Q: What does r2SCAN meta-GGA give for Lu3InGaN5 in Imm2, #44?
A: The cell volume is 249.2 Å³ and the number of formula units Z is 2.

Task: estimate the r2SCAN+rVV10 result for Ba6RhBi2 in P2_1/c, #14.
Answer: unit cell volume 802.8 Å³, number of atoms in the cell 18 and volume per atom 44.60 Å³

Q: What does DFT (PBEsol) give for YSc4AlN6 in Pm?
A: The unit-cell volume (Z = 1) is 135.9 Å³.

Q: What does rev-vdW-DF2 give for Hf3Zr2S6Se4 in Cm?
A: The volume of the unit cell (30 atoms) is 702.6 Å³ and the volume per atom is 23.42 Å³.

Task: estimate the DFT (PBEsol) result for ReSTe in F-43m, #216.
Answer: unit cell volume (48 atoms) 1008 Å³

Q: What does r2SCAN meta-GGA give for Al2Ti7O15 in C2/m, #12?
A: The unit-cell volume is 500.6 Å³ and the number of atoms in the cell is 48.

Task: estimate the MS-B86bl result for NbMn4Pb in F-43m, #216 (remark: doubtful).
Answer: unit cell volume (24 atoms) 336.5 Å³

Q: What does r2SCAN meta-GGA give for Hf2RhIrBi2 in Pm, #6?
A: The unit-cell volume is 523.9 Å³ and the number of atoms in the cell is 24.

Task: estimate the DFT (PBE) result for CsRbAu2 in R-3m.
Answer: cell volume V (hexagonal axes) 577.9 Å³, number of formula units Z 3 and volume per atom 48.16 Å³

Q: What does DFT (PBEsol) give for La5Pt2 in C2/c?
A: The volume of the conventional unit cell is 835.1 Å³, the number of atoms in the cell is 28 and the volume per atom is 29.82 Å³.

Q: What does MACE-MPA-0 (machine-learned potential) give for BaSrZr2O6 in P4/mmm, #123?
A: The unit-cell volume is 151.0 Å³ and the number of atoms in the cell is 10.

Task: estimate the PBE+D3(BJ) result for WMoTeSSe2 in Pm.
Answer: unit cell volume 242.5 Å³, number of atoms in the cell 12 and volume per atom 20.21 Å³

Q: What does CHGNet 0.3.0 (machine-learned potential) give for HfWO5 in Pm, #6?
A: The volume of the unit cell (Z = 1) is 99.28 Å³.

Q: What does r2SCAN meta-GGA give for SrLu2O4 in Pnma, #62?
A: The cell volume (Z = 4) is 389.5 Å³ and the volume per atom is 13.91 Å³.

Task: estimate the r2SCAN meta-GGA result for CaLaPdAu in Amm2, #38.
Answer: unit cell volume (Z = 2) 203.8 Å³

Task: estimate the DFT (PBEsol) result for Ru2RhNi2Ga5 in R-3m.
Answer: conventional cell volume (hexagonal axes) 385.5 Å³ and number of atoms in the cell 30